| Crystal | Space group | Method | Spectral width of the hyperbolic regime [eV] | Mean ε2 over 800–2500 nm (interband only, no Drude term) |
|---|---|---|---|---|
| Ca3Pt2 | P-3m1 | DFT (r2SCAN) | 0.00 | 30 |